{"formula": "Ba6O5", "sg": "P4/mmm", "case": "spin-orbit: if heavy", "xc": "r2SCAN with the coupling to phonons", "Sommerfeld coefficient γ in r2SCAN, with any correction for spin-orbit coupling [mJ/(mol K²)]": 11.40}
{"formula": "PdTe5", "sg": "#10", "xc": "Eliashberg theory (on r2SCAN's linear response, with PBEsol's spin-orbit correction)", "Sommerfeld coefficient γ in r2SCAN, with any correction for spin-orbit coupling [mJ/(mol K²)]": 8.70, "superconducting temperature by anisotropic Eliashberg theory in r2SCAN, with any correction for spin-orbit coupling [K]": 1.4, "electron-phonon coupling λ": 0.60, "superconducting temperature by isotropic Eliashberg theory [K]": 1.3, "spread of the superconducting gap over the Fermi surface in r2SCAN, with any correction for spin-orbit coupling [%]": 33, "London penetration depth without defects in r2SCAN, with any correction for spin-orbit coupling [nm]": 66}